First-principles data

According to r2SCAN+rVV10, triclinic C$_{17}$H$_{17}$FO$_{2}$ (P$\bar{1}$) has a CBM effective mass of 5.70 mₑ.
At the LAK level, hexagonal La2O3 (P-3m1) shows a CBM effective mass of 1.31 mₑ.
At the r²SCAN level, Cd2(PO4)F (C2/c) shows a CBM effective mass of 0.42 mₑ.
At the r2SCAN+D3(BJ) level, monoclinic C$_{6}$H$_{6}$IP (P2$_{1}$/m) (at 1 GPa) shows a CBM effective mass of 1.13 mₑ.
At the r2SCAN+U+rVV10 level, cubic Br$_{8}$MnTl$_{6}$ (Fm$\bar{3}$m) shows a CBM effective mass of 0.32 mₑ.
At the GGA-PBEsol level, tetragonal Cd$_{4}$PbSe$_{2}$Te$_{3}$ (I$\bar{4}$m2) shows a CBM effective mass of 0.16 mₑ.
At the r2SCAN+U level, tetragonal BiCoO3 (P4mm) shows a CBM effective mass of 3.80 mₑ.
According to PBEsol+D3(BJ)+SOC, InAl3P2Sb2 (R3m) has a CBM effective mass of 0.14 mₑ.
According to HSE06+D3(BJ), Sr3Bi2Se4Te2 (R-3m) has a CBM effective mass of 0.19 mₑ.
According to r2SCAN+rVV10, Rb3LaCe2Te6 (C2/m) has a CBM effective mass of 25.00 mₑ.
At the N12 level, tetragonal Cd$_{2}$S$_{4}$SeZn$_{3}$ (I$\bar{4}$m2) shows a CBM effective mass of 0.16 mₑ.
According to r2SCAN+rVV10, K2NaLuP2 (Ibam) has a CBM effective mass of 1.00 mₑ.
At the r2SCAN+rVV10 level, Rb2Pb3Cl8 (C2/m) shows a CBM effective mass of 0.67 mₑ.
According to r2SCAN+U, MgMn(SeO4)2 (I-4m2) has a CBM effective mass of 0.45 mₑ.
According to r²SCAN, BaBi2Al2O7 (R32) has a CBM effective mass of 0.89 mₑ.
According to r2SCAN+rVV10, monoclinic Br$_{7}$In$_{4}$Y (C2/m) has a CBM effective mass of 0.83 mₑ.
According to rVV10, triclinic BiBr$_{2}$S$_{2}$Sb (P$\bar{1}$) has a CBM effective mass of 0.26 mₑ.
At the LAK level, rhombohedral Bi$_{2}$CaO$_{6}$Ti (R3) (remark: doubtful) shows a CBM effective mass of 1.82 mₑ.
According to HSE06+D3(BJ), trigonal PtS$_{4}$Se$_{2}$Zr$_{2}$ (P3m1) has a CBM effective mass of 0.62 mₑ.
At the r2SCAN+rVV10 level, monoclinic BaBr$_{2}$P$_{2}$Sr$_{3}$ (Cm) shows a CBM effective mass of 0.47 mₑ.
According to r²SCAN, CuAl3P2Se2 (P-4m2) has a CBM effective mass of 0.46 mₑ.
According to EV93, trigonal O$_{6}$OsSr$_{2}$ (P$\bar{3}$) (remark: doubtful) has a CBM effective mass of 1.12 mₑ.
According to r²SCAN, orthorhombic lithium titanyl arsenate (Pnma) has a CBM effective mass of 8.70 mₑ.
At the r2SCAN+rVV10 level, triclinic C$_{9}$H$_{8}$N$_{2}$O$_{6}$ (P$\bar{1}$) shows a CBM effective mass of 4.00 mₑ.